Calculated properties

Formula & Symmetry & Theory & YWN3–LaWN3 mixing energy (Cmcm endmembers as reference) [meV per atom] \\
\hline
LaYW2N6 & Amm2 & LDA & 17.95 \\